DFT results

| Crystal | Space group | Method | Result |
|---|---|---|---|
| monoclinic Rb5Li6B11O22 | C2 | PBE+D3 | unit-cell volume 1095 Å³; number of atoms in the cell 88; volume per atom 12.44 Å³ |
| orthorhombic In2Se | Fmm2 | r²SCAN | volume of the unit cell (Z = 4) 337.7 Å³; volume per atom 28.14 Å³ |